Simulation summary

| Compound | Space group | Functional | Interlayer sliding barrier [meV Å⁻²] | Sliding energy barrier (higher value if there are two interlayer gaps) [meV Å⁻²] |
|---|---|---|---|---|
| 1T-hafnium disulfide | - | r2SCAN+D4 | 1.65 | 1.65 |
| Si3SbBr | P3m1, No. 156 | r2SCAN+rVV10 | 0.94 | 0.94 |
| MnHfBr6 | P-31c, No. 163 | r2SCAN+rVV10 | 1.35 | 1.35 |
| Fe2VSe3 | P2_1/m, No. 11 | r2SCAN+rVV10 | 2.90 | 2.90 |